Simulation summary

DFT (r2SCAN) run on orthorhombic rubidium bismuth fluoride RbBi2F7 (Cmmm, orthorhombic) finished: calculated density = 5.54 g cm⁻³, energy above the convex hull of competing phases = 41 meV per atom, cohesive energy = 3.83 eV/atom
DFT (r2SCAN) run on rhombohedral mercury palladium fluoride HgPd2F6 (R3, rhombohedral) finished: ΔEf = -1.41 eV/atom
r2SCAN+rVV10 run on CsCaPO4 (I-4) finished: ΔEf = -2.82 eV/atom
r2SCAN+rVV10 run on monoclinic rubidium sodium lutetium bromide Rb2NaLuBr6 (P21/c, monoclinic) finished: magnetic moment per atom = 0.00 μB per atom
HSEsol run on orthorhombic sodium silver sulfide NaAgS (Pnma, orthorhombic) finished: magnetic moment per atom = 0.00 μB per atom
DFT (r2SCAN) run on NaGaS2 (C2/c) finished: ΔEf = -1.13 eV/atom
DFT (r2SCAN) run on rhombohedral PtGeS (R3, rhombohedral) finished: magnetic moment per atom = 0.00 μB per atom
r2SCAN+U run on cubic lithium cobalt fluoride Li4CoF7 (F-43m, cubic) finished: calculated density = 2.61 g cm⁻³, energy above the convex hull of competing phases = 42 meV per atom